Calculated properties

Pd3Au (space group Fm-3m, cubic)
functional: PET-MAD-S 1.6 (machine-learned potential)
cell volume V: 251.4 Å³
number of formula units Z: 4
volume per atom: 15.72 Å³

Mg2NiLi (space group Fm-3m, cubic)
functional: r2SCAN-L
cell volume V (Z = 4): 248.2 Å³
volume per atom: 15.51 Å³